Calculated properties

Within r²SCAN+rVV10, Ti2PoSe6 (space group C2/m) is found to have an ionization potential of the 2D sheet of 5.85 eV, an electron affinity of an isolated layer of 5.29 eV, an out-of-plane distance between a layer's outermost nuclei of 3.23 Å, a lattice strain on going from bulk to free-standing monolayer of 0.0 %, an interlayer d-spacing of the bulk of 6.25 Å and a closest interlayer contact distance of 3.46 Å.

Within r²SCAN+rVV10, GeTaF7 (space group P2_1) is found to have an ionization potential of the 2D sheet of 8.21 eV, an electron affinity of an isolated layer of 3.08 eV, an out-of-plane distance between a layer's outermost nuclei of 3.60 Å, an interlayer d-spacing of the bulk of 4.86 Å and a closest interlayer contact distance of 2.56 Å.